At the r2SCAN meta-GGA level, Ga2Sn3Sr3 (Cmcm) shows a cell volume V of 936.3 Å³, a number of formula units Z of 4 and a volume per atom of 29.26 Å³. At the vdW-DF2 level, GeTe4Zr (Cmc21) shows a cell volume V of 836.6 Å³ and a number of atoms in the cell of 24. At the r2SCAN meta-GGA level, Al5Pt2Ti3 (P4/mmm) shows a cell volume V of 154.1 Å³ and a number of atoms in the cell of 10. At the r2SCAN meta-GGA level, GeIr2Pd2Si (P-6m2) shows a cell volume V of 84.59 Å³ and a number of formula units Z of 1. According to SevenNet-l3i5 (machine-learned potential), Al3NiRu2 (Cmmm) has a cell volume V of 158.5 Å³ and a number of formula units Z of 2. According to r2SCAN meta-GGA, SrCaPb (P4/nmm) has a cell volume V of 239.3 Å³ and a number of formula units Z of 2. According to rigid-ion Morse (force field), MgO5Zn4 (R3m) has a cell volume V (hexagonal axes) of 352.3 Å³ and a number of formula units Z of 3. At the r2SCAN meta-GGA level, KOsF6 (R-3) shows a cell volume V (hexagonal axes, Z = 3) of 346.8 Å³. At the r2SCAN meta-GGA level, Co3IrSi4 (R3) shows a cell volume V (hexagonal axes) of 271.8 Å³, a number of atoms in the cell of 24 and a volume per atom of 11.32 Å³. At the DFT (PBE) level, Th2S3-type titanium sesquioxide (Pnma) shows a cell volume V (Z = 4) of 184.0 Å³. According to r2SCAN meta-GGA, Ga2Hf2Ta (P4/mbm) has a cell volume V (10 atoms) of 181.7 Å³ and a volume per atom of 18.17 Å³. According to DFT (PBE), V6Co8Ni8Ge7 (Fm-3m) has a cell volume V of 1419 Å³, a number of formula units Z of 4 and a volume per atom of 12.23 Å³.